[mBEEF] FePdAl2 (P4/mmm): unit cell volume (4 atoms) = 50.13 Å³
[DFT (PBEsol)] hexagonal GaYN2 (P-6m2): unit cell volume (4 atoms) = 57.09 Å³